Ce₃Ga₂B₁₂ (space group #141); PBEsol; average 4f hybridisation strength Δ in the 3 eV window just below EF 91 meV